Simulation summary

With DFT (PBE), we obtain for TiSi₅N₈ [R3̄m, #166] a cell volume (hexagonal axes, Z = 3) of 375.4 Å³ and a volume per atom of 8.939 Å³.